Calculated properties

## fluorite-type PtSn2
MACE-MPA-0 (machine-learned potential) results
cell volume: 282.3 Å³
number of formula units Z: 4